Crystal; Symmetry; Method; Result
Sr3FeN3; Cmcm, No. 63; DFT-r2SCAN; "electron occupation of the 3d subshell per iron atom 6.2; mean energy of the filled iron 3d states measured from the valence band edge -3.38 eV; electron occupation of the 2p subshell per nitrogen atom 4.6; mean energy of the filled nitrogen 2p states measured from the valence band edge -2.87 eV"
LaPdSn2; Cmcm, No. 63; DFT-r2SCAN; "electron occupation of the 5s subshell per tin atom 1.3; centroid of the occupied Sn 5s PDOS (EF = 0) -7.76 eV; electron occupation of the 5p subshell per tin atom 2.7; centroid of the occupied Sn 5p PDOS (EF = 0) -2.89 eV"
YPSe3S; P-1, No. 2; r²SCAN+rVV10; "electron occupation of the 4d subshell per yttrium atom 1.7; electron occupation of the 3p subshell per phosphorus atom 2.9; electron occupation of the 4p subshell per selenium atom 4.4; mean energy of the filled selenium 4p states measured from the valence band edge -2.21 eV; electron occupation of the 3p subshell per sulfur atom 4.5; mean energy of the filled sulfur 3p states measured from the valence band edge -2.92 eV"
Ba4Pt3Ag; Pmm2, No. 25; DFT-r2SCAN; "electron occupation of the 5p subshell per barium atom 6.0; centroid of the occupied Ba 5p PDOS (EF = 0) -13.94 eV; electron occupation of the 5d subshell per platinum atom 9.5; centroid of the occupied Pt 5d PDOS (EF = 0) -2.56 eV; electron occupation of the 4d subshell per silver atom 9.9; centroid of the occupied Ag 4d PDOS (EF = 0) -5.23 eV"
LiTlSe2; I-42d, No. 122; r²SCAN+rVV10; "electron occupation of the 6s subshell per thallium atom 1.2; mean energy of the filled thallium 6s states measured from the valence band edge -5.95 eV; electron occupation of the 6p subshell per thallium atom 1.5; electron occupation of the 4p subshell per selenium atom 4.7; mean energy of the filled selenium 4p states measured from the valence band edge -1.54 eV"
Hf5Zn4Al; P4/mmm, No. 123; DFT-r2SCAN; "electron occupation of the 5d subshell per hafnium atom 3.5; centroid of the occupied Hf 5d PDOS (EF = 0) -2.23 eV; electron occupation of the 3d subshell per zinc atom 9.9; centroid of the occupied Zn 3d PDOS (EF = 0) -7.66 eV; electron occupation of the 3p subshell per aluminum atom 2.3; centroid of the occupied Al 3p PDOS (EF = 0) -3.25 eV"
Y2Ag2Ge3; Cmcm, No. 63; DFT-r2SCAN; "electron occupation of the 4d subshell per yttrium atom 2.1; centroid of the occupied Y 4d PDOS (EF = 0) -2.75 eV; electron occupation of the 4d subshell per silver atom 9.7; centroid of the occupied Ag 4d PDOS (EF = 0) -5.81 eV; electron occupation of the 4s subshell per germanium atom 1.4; centroid of the occupied Ge 4s PDOS (EF = 0) -9.40 eV"
C7H8N2S; P21/c, No. 14; r²SCAN+rVV10; "electron occupation of the 3p subshell per sulfur atom 4.5; mean energy of the filled sulfur 3p states measured from the valence band edge -1.10 eV"
Cs2Cu2PuO6; C2/m, No. 12; r²SCAN+U; "electron occupation of the 5p subshell per cesium atom 5.9; centroid of the occupied Cs 5p PDOS (EF = 0) -7.76 eV; electron occupation of the 3d subshell per copper atom 9.4; centroid of the occupied Cu 3d PDOS (EF = 0) -3.18 eV; electron occupation of the 6d subshell per plutonium atom 1.7; centroid of the occupied Pu 6d PDOS (EF = 0) -4.31 eV"
Y2Pt3Sn5; Ibam, No. 72; DFT-r2SCAN; "electron occupation of the 4d subshell per yttrium atom 2.1; centroid of the occupied Y 4d PDOS (EF = 0) -2.68 eV; electron occupation of the 5d subshell per platinum atom 9.0; centroid of the occupied Pt 5d PDOS (EF = 0) -4.21 eV; electron occupation of the 5s subshell per tin atom 1.4; centroid of the occupied Sn 5s PDOS (EF = 0) -8.25 eV"
Mn2Fe2Co2GaAl; P-4m2, No. 115; DFT-r2SCAN; "electron occupation of the 3d subshell per manganese atom 5.7; centroid of the occupied Mn 3d PDOS (EF = 0) -2.94 eV; electron occupation of the 3d subshell per iron atom 6.9; centroid of the occupied Fe 3d PDOS (EF = 0) -2.43 eV; electron occupation of the 3d subshell per cobalt atom 7.9; centroid of the occupied Co 3d PDOS (EF = 0) -2.37 eV"
Co7Zn; Fm-3m, No. 225; DFT-r2SCAN; "electron occupation of the 3d subshell per cobalt atom 7.8; centroid of the occupied Co 3d PDOS (EF = 0) -2.83 eV; electron occupation of the 3d subshell per zinc atom 9.9; centroid of the occupied Zn 3d PDOS (EF = 0) -7.77 eV"
Ba2RhPt3Sn4; P-4m2, No. 115; DFT-r2SCAN; "electron occupation of the 5s subshell per tin atom 1.5; centroid of the occupied Sn 5s PDOS (EF = 0) -7.57 eV; electron occupation of the 5p subshell per tin atom 2.8; centroid of the occupied Sn 5p PDOS (EF = 0) -3.08 eV"
Li4Gd3Pb4; Immm, No. 71; DFT-r2SCAN; "electron occupation of the 5d subshell per gadolinium atom 2.1; centroid of the occupied Gd 5d PDOS (EF = 0) -1.70 eV; electron occupation of the 4f subshell per gadolinium atom 7.0; centroid of the occupied Gd 4f PDOS (EF = 0) -5.84 eV; electron occupation of the 6s subshell per lead atom 1.5; centroid of the occupied Pb 6s PDOS (EF = 0) -8.52 eV"
CsBeI3; C2/m, No. 12; r²SCAN+rVV10; "electron occupation of the 5p subshell per cesium atom 6.0; mean energy of the filled cesium 5p states measured from the valence band edge -7.33 eV; electron occupation of the 5p subshell per iodine atom 5.3; mean energy of the filled iodine 5p states measured from the valence band edge -1.31 eV"
BaGaB4O8(OH)·H2O; C2/c; DFT-r2SCAN; "electron occupation of the 1s subshell per hydrogen atom 0.4; mean energy of the filled hydrogen 1s states measured from the valence band edge -6.15 eV; electron occupation of the 2p subshell per boron atom 1.1; mean energy of the filled boron 2p states measured from the valence band edge -4.55 eV; electron occupation of the 2p subshell per oxygen atom 5.0; mean energy of the filled oxygen 2p states measured from the valence band edge -2.69 eV"
Sc5Mg2Pd2Au; P4/mbm; DFT-r2SCAN; "electron occupation of the 3d subshell per scandium atom 1.9; centroid of the occupied Sc 3d PDOS (EF = 0) -1.71 eV; electron occupation of the 4d subshell per palladium atom 9.3; centroid of the occupied Pd 4d PDOS (EF = 0) -3.98 eV; electron occupation of the 5d subshell per gold atom 9.5; centroid of the occupied Au 5d PDOS (EF = 0) -5.41 eV"
Y2MgRu5B2; P4/mbm; DFT-r2SCAN; "electron occupation of the 4d subshell per yttrium atom 2.1; centroid of the occupied Y 4d PDOS (EF = 0) -2.39 eV; electron occupation of the 4d subshell per ruthenium atom 7.4; centroid of the occupied Ru 4d PDOS (EF = 0) -2.01 eV; electron occupation of the 2p subshell per boron atom 2.4; centroid of the occupied B 2p PDOS (EF = 0) -3.62 eV"
Pd4CuGaP; P4/mmm; DFT-r2SCAN; "electron occupation of the 4d subshell per palladium atom 9.2; centroid of the occupied Pd 4d PDOS (EF = 0) -3.83 eV; electron occupation of the 3d subshell per copper atom 9.7; centroid of the occupied Cu 3d PDOS (EF = 0) -3.11 eV; electron occupation of the 4s subshell per gallium atom 1.2; centroid of the occupied Ga 4s PDOS (EF = 0) -7.34 eV"
Ag3HfBr2F6; C2/m; DFT-r2SCAN; "electron occupation of the 2p subshell per fluorine atom 5.6; centroid of the occupied F 2p PDOS (EF = 0) -3.87 eV"
Sr6Pd2Au; P-31m, No. 162; DFT-r2SCAN; "electron occupation of the 4d subshell per palladium atom 9.8; centroid of the occupied Pd 4d PDOS (EF = 0) -2.81 eV; electron occupation of the 5d subshell per gold atom 9.9; centroid of the occupied Au 5d PDOS (EF = 0) -4.69 eV"
Zr6Co16Ge7; Fm-3m, No. 225; DFT-r2SCAN; "electron occupation of the 4d subshell per zirconium atom 3.1; centroid of the occupied Zr 4d PDOS (EF = 0) -2.31 eV; electron occupation of the 3d subshell per cobalt atom 7.9; centroid of the occupied Co 3d PDOS (EF = 0) -2.17 eV; electron occupation of the 4s subshell per germanium atom 1.3; centroid of the occupied Ge 4s PDOS (EF = 0) -10.07 eV"
Ca2YTaO6; Pc, No. 7; DFT-r2SCAN; "electron occupation of the 4d subshell per yttrium atom 1.2; mean energy of the filled yttrium 4d states measured from the valence band edge -2.21 eV; electron occupation of the 5d subshell per tantalum atom 2.3; mean energy of the filled tantalum 5d states measured from the valence band edge -3.18 eV; electron occupation of the 2p subshell per oxygen atom 5.1; mean energy of the filled oxygen 2p states measured from the valence band edge -1.61 eV"
NbMn3Pd12; P4/mmm, No. 123; DFT-r2SCAN; "electron occupation of the 4d subshell per niobium atom 3.9; centroid of the occupied Nb 4d PDOS (EF = 0) -3.29 eV; electron occupation of the 3d subshell per manganese atom 5.4; centroid of the occupied Mn 3d PDOS (EF = 0) -2.91 eV; electron occupation of the 4d subshell per palladium atom 9.3; centroid of the occupied Pd 4d PDOS (EF = 0) -2.85 eV"
Nb2GeC MAX phase; P63/mmc, No. 194; DFT-r2SCAN; "electron occupation of the 2p subshell per carbon atom 3.2; centroid of the occupied C 2p PDOS (EF = 0) -4.64 eV"
K2Cd2PoO6; C2/m, No. 12; DFT-r2SCAN; "electron occupation of the 2p subshell per oxygen atom 5.1; mean energy of the filled oxygen 2p states measured from the valence band edge -1.86 eV"
WMoTeSeS2; P3m1; r²SCAN+rVV10; "electron occupation of the 5d subshell per tungsten atom 4.9; centroid of the occupied W 5d PDOS (EF = 0) -4.03 eV; electron occupation of the 4d subshell per molybdenum atom 5.3; centroid of the occupied Mo 4d PDOS (EF = 0) -3.38 eV; electron occupation of the 5s subshell per tellurium atom 1.8; centroid of the occupied Te 5s PDOS (EF = 0) -11.65 eV"
RbK2SnSb3; Cm, No. 8; r²SCAN+rVV10; "electron occupation of the 4p subshell per rubidium atom 6.0; centroid of the occupied Rb 4p PDOS (EF = 0) -12.46 eV; electron occupation of the 3p subshell per potassium atom 6.0; centroid of the occupied K 3p PDOS (EF = 0) -15.46 eV; electron occupation of the 5s subshell per tin atom 1.6; centroid of the occupied Sn 5s PDOS (EF = 0) -7.16 eV"
GdMnSbO6; P312, No. 149; r²SCAN+U; "electron occupation of the 5s subshell per antimony atom 0.7; mean energy of the filled antimony 5s states measured from the valence band edge -7.48 eV; electron occupation of the 5p subshell per antimony atom 1.0; mean energy of the filled antimony 5p states measured from the valence band edge -4.32 eV; electron occupation of the 2p subshell per oxygen atom 5.0; mean energy of the filled oxygen 2p states measured from the valence band edge -2.20 eV"
Ba2MgAg4In3; P-4m2; DFT-r2SCAN; "electron occupation of the 5p subshell per indium atom 2.8; centroid of the occupied In 5p PDOS (EF = 0) -1.89 eV"
Fr2Np3O8(TeO3)2; P-1; r²SCAN+U; "electron occupation of the 5p subshell per tellurium atom 1.9; mean energy of the filled tellurium 5p states measured from the valence band edge -4.16 eV; electron occupation of the 2p subshell per oxygen atom 4.6; mean energy of the filled oxygen 2p states measured from the valence band edge -2.45 eV"
MgAg4; C2/m, No. 12; DFT-r2SCAN; "electron occupation of the 4d subshell per silver atom 9.9; centroid of the occupied Ag 4d PDOS (EF = 0) -4.95 eV"